| compound | symmetry | method | result |
|---|---|---|---|
| VPtS3Se | P3m1, #156 | r2SCAN+D3(BJ) | conventional cell volume (Z = 1) 115.1 Å³ |
| CO2 | P42/mnm, #136 | SevenNet-0+D3(BJ) (machine-learned potential) | cell volume (Z = 2) 86.35 Å³; volume per atom 14.39 Å³ |
| CaSO4 | Cmcm | r2SCAN | unit cell volume (Z = 4) 331.7 Å³ |
| SiSn | Pnnm, #58 | HSE06 | unit-cell volume 215.7 Å³; number of formula units Z 4 |
| Au5In | P4/mmm, #123 | rMS-RPBEl | volume of the unit cell 108.2 Å³; number of atoms in the cell 6; volume per atom 18.04 Å³ |
| Gd3C | Immm, #71 | PET-OMat-S (machine-learned potential) | unit cell volume (Z = 2) 210.8 Å³; volume per atom 26.35 Å³ |
| h-ScN | P63/mmc | r2SCAN | volume of the conventional unit cell 54.00 Å³; number of atoms in the cell 4 |
| CrNb2O6 | P42/mnm, #136 | r2SCAN+U | unit cell volume (18 atoms) 200.9 Å³ |
| NiAl2 | P-3m1, #164 | LDA | cell volume 39.61 Å³; number of atoms in the cell 3 |
| Cu3Au-type PdCu3 | - | r2SCAN+SOC | volume of the unit cell (4 atoms) 49.55 Å³ |
| pyrite-type SiAs2 | Pa-3, #205 | HSEsol | unit cell volume (12 atoms) 213.7 Å³ |
| Bi2Te2S | C2/m, #12 | HSE06+D3 | cell volume 315.0 Å³; number of atoms in the cell 10 |
| B2S3 | P63/mcm, #193 | r2SCAN | unit cell volume (10 atoms) 193.7 Å³ |
| Hf3CdHg2Ga6 | C2/m, #12 | MACE-MPA-0 (machine-learned potential) | cell volume (Z = 2) 442.0 Å³ |
| BaSr2TeO6 | R3 | HSEsol | cell volume (hexagonal axes) 450.0 Å³; number of atoms in the cell 30 |
| YRh4B4 | P42/nmc | r2SCAN | unit cell volume (Z = 2) 209.0 Å³; volume per atom 11.61 Å³ |
| ZnO | F-43m | AFQMC | cell volume (Z = 4) 95.04 Å³ |
| Ba3Cd2Sb4 | C2/m, #12 | r2SCAN+D4+SOC | unit cell volume 630.1 Å³; number of atoms in the cell 18 |
| orthorhombic BaCl2 | Pnma | PBE+D3(BJ) | unit-cell volume 348.0 Å³; number of formula units Z 4; volume per atom 29.00 Å³ |
| IrIn | Pm-3m | r2SCAN | unit cell volume (Z = 1) 33.53 Å³ |
| LiMg3Pd8Sn4 | Pm-3m, #221 | r2SCAN | volume of the conventional unit cell 263.2 Å³; number of atoms in the cell 16 |
| CdZn3S3Se | R3m, #160 | HSE06 | unit-cell volume (hexagonal axes) 530.1 Å³; number of formula units Z 3 |
| K3Na3PbCl8 | R-3m, #166 | r2SCAN+rVV10 | volume of the conventional unit cell (hexagonal axes, Z = 3) 1245 Å³; volume per atom 27.67 Å³ |
| CsSrI3 | Cmcm, #63 | r2SCAN+rVV10 | unit cell volume 929.8 Å³; number of atoms in the cell 20 |
| Cd2SrO3 | P-3m1, #164 | PET-OMAD-S (machine-learned potential) | volume of the unit cell (Z = 1) 84.25 Å³ |
| Cd3Hg3SeTe5 | Cm, #8 | Stillinger-Weber (force field) | volume of the unit cell (24 atoms) 788.8 Å³ |
| AgAlS2 | R-3m, #166 | PBEsol | volume of the conventional unit cell (hexagonal axes) 230.9 Å³; number of atoms in the cell 12 |
| ScTi3C4 | R-3m, #166 | r2SCAN | unit cell volume (hexagonal axes, 24 atoms) 257.0 Å³ |
| Ta2V2GeSi | P4mm, #99 | optB88-vdW | volume of the unit cell 90.77 Å³; number of formula units Z 1 |
| BaRa2Al3Si3H3 | R3, #146 | HSE06 | cell volume V (hexagonal axes, 36 atoms) 785.8 Å³ |
| NbRu4Al3 | P4/mmm, #123 | HSE06 | unit cell volume 109.9 Å³; number of formula units Z 1 |
| HgIn2S4 | Fd-3m | PBE+D3(BJ) | volume of the conventional unit cell 1314 Å³; number of atoms in the cell 56; volume per atom 23.47 Å³ |